1. tetragonal MoAs2 (molybdenum diarsenide) in I4/mmm, no. 139: DFT-PBEsol cell volume (6 atoms) 94.53 Å³, volume per atom 15.75 Å³
2. monoclinic As3 Bi1 Lu6 Sb2 in C2/m, no. 12: DFT-r2SCAN cell volume 617.0 Å³, number of atoms in the cell 24, volume per atom 25.71 Å³
3. monoclinic I4 Pd1 Pt1 in C2/c, no. 15: optB86b-vdW cell volume (Z = 4) 759.4 Å³
4. hexagonal NbP (niobium phosphide) in P-6m2, no. 187: PET-OMAD-S (machine-learned potential) cell volume 31.07 Å³, number of atoms in the cell 2
5. delafossite CuTaN2 in R-3m: DFT-HSE06 cell volume (hexagonal axes, 12 atoms) 148.8 Å³
6. Cd2HgZn2Te5 in R3m: DFT-r2SCAN cell volume (hexagonal axes) 977.5 Å³, number of formula units Z 3
7. orthorhombic Al1 As1 B1 Sb1 in Pmm2, no. 25: DFT-PBEsol cell volume (Z = 1) 82.44 Å³
8. orthorhombic Na5 O5 V1 in Pbcm, no. 57: DFT-r2SCAN cell volume (Z = 4) 601.0 Å³
9. orthorhombic CaI2 (calcium iodide) in Pnnm, no. 58: PBEsol+D3(BJ) cell volume 225.9 Å³, number of atoms in the cell 6
10. trigonal Be1 Ca1 H1 P1 in P3m1, no. 156: DFT-r2SCAN cell volume 54.16 Å³, number of atoms in the cell 4, volume per atom 13.54 Å³
11. rhombohedral LiN3 (lithium azide) in R-3m, no. 166: DFT-r2SCAN cell volume (hexagonal axes, Z = 3) 129.5 Å³, volume per atom 10.79 Å³
12. trigonal O6 Os2 Sr1 in P-31m, no. 162: DFT-PBEsol cell volume 123.7 Å³, number of formula units Z 1, volume per atom 13.75 Å³
13. tetragonal Ca1 N4 Ni5 in P-4m2, no. 115: DFT-r2SCAN cell volume 301.6 Å³, number of atoms in the cell 20, volume per atom 15.08 Å³
14. orthorhombic C5H6Br2N2 in Cmce, no. 64: r2SCAN+rVV10 cell volume (Z = 8) 1495 Å³
15. ZrWO5 in I4mm: DFT-r2SCAN cell volume (14 atoms) 274.4 Å³
16. YPt2Ge2 in I4/mmm: DFT-PBEsol cell volume 181.5 Å³, number of formula units Z 2
17. rhombohedral Mn2 O6 Sn1 Ti1 in R3, no. 146: r2SCAN+U cell volume (hexagonal axes) 337.5 Å³, number of atoms in the cell 30
18. rhombohedral Al2 As4 Ga3 Sb1 in R3m, no. 160: GFN1-xTB (tight binding) cell volume (hexagonal axes, 30 atoms) 718.6 Å³, volume per atom 23.95 Å³
19. monoclinic Al23 Gd1 Ge1 O48 Si5 in Pm, no. 6: DFT-r2SCAN cell volume (78 atoms) 753.5 Å³
20. orthorhombic Au1 Sc1 Te3 in Cmc21, no. 36: r2SCAN+rVV10 cell volume (Z = 4) 553.1 Å³, volume per atom 27.65 Å³
21. YMgO in Cmce: DFT-r2SCAN cell volume (Z = 8) 504.0 Å³
22. monoclinic Cl2 Cs2 H1 I3 in C2/m, no. 12: vdW-DF-cx cell volume 597.9 Å³, number of formula units Z 2
23. hexagonal Be3 Mg1 in P-6m2, no. 187: PET-OMAD-S (machine-learned potential) cell volume 45.99 Å³, number of atoms in the cell 4
24. HfTaN2 in P-6m2: DFT-PBEsol cell volume 43.41 Å³, number of formula units Z 1
25. cubic Cd3 Cl2 Te2 in I213, no. 199: r2SCAN+rVV10 cell volume (Z = 4) 794.1 Å³
26. rhombohedral Na1 O6 Ru1 W1 in R3, no. 146: r2SCAN+rVV10 cell volume (hexagonal axes, Z = 3) 319.1 Å³
27. hexagonal Br6 Nb1 O4 Pr3 in P63/m, no. 176: r2SCAN+rVV10 cell volume 619.4 Å³, number of atoms in the cell 28
28. cubic I1 Li6 O5 P1 in F-43m, no. 216: DFT-r2SCAN cell volume (Z = 4) 593.8 Å³, volume per atom 11.42 Å³
29. cubic indium(III) nitride: MACE-MPA-0 (machine-learned potential) cell volume 129.7 Å³, number of atoms in the cell 8
30. ZrZnIn2 in P4/mmm: PET-OMat-S (machine-learned potential) cell volume (Z = 1) 81.98 Å³
31. cubic Te (tellurium) in Pm-3m, no. 221: RPBE cell volume (1 atom) 33.63 Å³, volume per atom 33.63 Å³
32. BaScGeH in P-6m2: DFT-PBEsol cell volume 87.79 Å³, number of atoms in the cell 4